## CaCo5Zn7 in Imm2, #44
r2SCAN results
energy above hull: 41 meV/atom
cohesive energy: 2.87 eV/atom
states at Fermi level: 0.27 per eV per atom
unenhanced Sommerfeld coefficient: 8.5 mJ/(mol K²)
density: 7.31 g/cm³

## Ti5Zn in Cmmm, #65
r2SCAN results
energy above hull: 23 meV/atom
cohesive energy: 4.22 eV/atom
states at Fermi level: 0.62 per eV per atom
unenhanced Sommerfeld coefficient: 8.70 mJ/(mol K²)
density: 5.04 g/cm³

## CoTe5 in P2/m, #10, at 2 GPa
PBEsol+DMFT results
electronic heat capacity coefficient γ: 10.260 mJ/(mol K²)

## Pr3MnBi5 in P63/mcm
r²SCAN+rVV10 results
energy above hull: 69 meV/atom
states at Fermi level: 0.37 per eV per atom
unenhanced Sommerfeld coefficient: 7.92 mJ/(mol K²)
density: 9.64 g/cm³
net moment without 4f moments: 3.89 μB per formula unit
formation energy with spin-orbit coupling: -0.765 eV/atom

## Eu2PdAuIn4 in Amm2, #38
r2SCAN results
energy above hull: 3 meV/atom
cohesive energy: 3.37 eV/atom
states at Fermi level: 0.62 per eV per atom
unenhanced Sommerfeld coefficient: 11.76 mJ/(mol K²)
density: 9.18 g/cm³
formation energy with spin-orbit coupling: -0.697 eV/atom

## Ti2In2C in R-3m, #166
r2SCAN results
energy above hull: 34 meV/atom
cohesive energy: 4.96 eV/atom
states at Fermi level: 0.41 per eV per atom
unenhanced Sommerfeld coefficient: 4.85 mJ/(mol K²)
density: 6.56 g/cm³

## La10Ge3Te3 in P-62m, #189
r2SCAN results
energy above hull: 79 meV/atom
cohesive energy: 4.68 eV/atom
states at Fermi level: 0.69 per eV per atom
unenhanced Sommerfeld coefficient: 25.9 mJ/(mol K²)
density: 6.58 g/cm³
formation energy with spin-orbit coupling: -1.069 eV/atom

## Ag6TeF12 in R-3, #148
r2SCAN results
energy above hull: 73 meV/atom
cohesive energy: 3.05 eV/atom
states at Fermi level: 0.38 per eV per atom
unenhanced Sommerfeld coefficient: 17.3 mJ/(mol K²)
density: 5.65 g/cm³
formation energy with spin-orbit coupling: -1.460 eV/atom